According to HSE, tetragonal SnAg4F10 (I4/m, No. 87) has a calculated direct band gap of 0.50 eV.

According to PBEsol with spin–orbit coupling, tetragonal AlIr2TaCa (I-4m2, No. 119) has a ρ(300 K) of 41 uOhm cm.

At the r2SCAN+rVV10 level, orthorhombic Fe2BaSe3 (Pmc21, No. 26) (at 300 kelvin) shows a median mean free path Λ of thermal energy carriers of 3.3 nm, a median group velocity of heat-carrying phonons of 1.4 km s⁻¹ and a median relaxation time of heat-carrying phonons of 2.9 ps.

According to r2SCAN+U, BaFe4O7 (P63/m) has a density of states effective mass for electrons of 8.1 mₑ, an effective conduction band density of states (300 K) of 5.8e+20 per cm³, an E(next same-spin CB) − E(lowest CB) of 0.03 eV, an effective mass (holes) of 2.0 mₑ, a density of states effective mass of holes of 4.0 mₑ and a N_v at 300 K of 2e+20 per cm³.